{"compound": "GaBiSe2Te", "space_group": "#156", "method": "DFT-LDA", "unit cell volume [Å³]": 377.2, "number of atoms in the cell": 15}
{"compound": "Cu4C4N4TeSeS2", "space_group": "#8", "method": "GGA-PBEsol", "cell volume V (32 atoms) [Å³]": 597.0, "volume per atom [Å³]": 18.65}
{"compound": "Na2RbGd3S6", "space_group": "#12", "method": "r²SCAN", "unit cell volume (24 atoms) [Å³]": 606.8}
{"compound": "Sn3C3Si2", "space_group": "#156", "method": "GGA-PBEsol", "unit-cell volume [Å³]": 132.2, "number of formula units Z": 1}
{"compound": "Pb2Co", "space_group": "#140", "method": "optB88-vdW", "unit cell volume (12 atoms) [Å³]": 255.2}
{"compound": "ZnCdSe2", "space_group": "#160", "method": "GGA-PBE", "conventional cell volume (hexagonal axes) [Å³]": 318.8, "number of formula units Z": 3}
{"compound": "Ba2P", "space_group": "#225", "method": "HISS+SOC", "unit cell volume [Å³]": 448.8, "number of atoms in the cell": 12, "volume per atom [Å³]": 37.40}
{"compound": "InGaNSb", "space_group": "P3m1", "method": "PET-OMat-S (machine-learned potential)", "unit-cell volume [Å³]": 169.6, "number of formula units Z": 2}
{"compound": "Mg3ZnO4", "space_group": "Cmmm", "method": "PET-OMat-S+D3(BJ) (machine-learned potential)", "unit cell volume [Å³]": 151.9, "number of formula units Z": 2, "volume per atom [Å³]": 9.495}
{"compound": "NiCoHfSi2", "space_group": "#12", "method": "MACE-MPA-0 (machine-learned potential)", "volume of the conventional unit cell (20 atoms) [Å³]": 271.2}
{"compound": "AgInI4", "space_group": "I-4", "method": "r²SCAN", "unit cell volume [Å³]": 519.6, "number of formula units Z": 2, "volume per atom [Å³]": 43.30}
{"compound": "SnPb3Te4", "space_group": "#123", "method": "MACE-MPA-0 (machine-learned potential)", "conventional cell volume [Å³]": 278.1, "number of formula units Z": 1}
{"compound": "WCu3O6", "space_group": "#206", "method": "r2SCAN+U", "volume of the unit cell (80 atoms) [Å³]": 871.2}
{"compound": "AlMn2As", "space_group": "#4", "method": "GGA-PBE", "cell volume [Å³]": 107.0, "number of formula units Z": 2}
{"compound": "AuLiI4", "space_group": "#2", "method": "HSE", "volume of the conventional unit cell (Z = 1) [Å³]": 242.3}
{"compound": "Ni2Ge", "space_group": "#194", "method": "GGA-PBE", "unit cell volume (6 atoms) [Å³]": 71.72}
{"compound": "La3Y2Si2O12", "space_group": "C2/m", "method": "HSEsol", "unit cell volume (38 atoms) [Å³]": 497.3}
{"compound": "LiLa2ReO6", "space_group": "P21/c", "method": "r²SCAN", "cell volume [Å³]": 250.2, "number of formula units Z": 2, "volume per atom [Å³]": 12.51}
{"compound": "Pt2IrMg", "space_group": "#65", "method": "r²SCAN", "cell volume (Z = 2) [Å³]": 119.2}
{"compound": "TaAg3S4", "space_group": "#215", "method": "r2SCAN+rVV10", "cell volume (8 atoms) [Å³]": 217.7}
{"compound": "Be2B7N7Te2", "space_group": "#143", "method": "r²SCAN", "volume of the conventional unit cell (54 atoms) [Å³]": 687.4}
{"compound": "CoFe3Ta2", "space_group": "#194", "method": "GGA-PBE", "unit cell volume (12 atoms) [Å³]": 154.9}
{"compound": "Cs3Bi", "space_group": "Fm-3m", "method": "GGA-PBEsol", "unit cell volume [Å³]": 777.3, "number of atoms in the cell": 16}
{"compound": "Tl3V4O8", "space_group": "#59", "method": "PBE+U", "cell volume V (Z = 2) [Å³]": 448.8}